{"compound": "wurtzite BeO", "space_group": "P63mc", "system": "interstitial H, in the growth that favours it most", "method": "r2SCAN with HSE06 band edges", "E_f(q = 0, EF = E_VBM) [eV]": 4.90, "E_f(q = -1, EF = E_VBM) [eV]": 9.82}